DFT results

[Boltzmann equation in r2SCAN] VO (Pmmn), temperature: 300, grain: 20: average frequency-normalised phonon linewidth at 300 K (Boltzmann transport, r2SCAN) = 0.68 %, coherence fraction κC/(κP + κC) at 300 K from r2SCAN BTE calculations = 0.32 %